DFT results

Crystal  Space group  Functional  Unit-cell volume (18 atoms) [Å³]
Ge₂S₄SbScSe  Cm  DFT-HSE06  436.2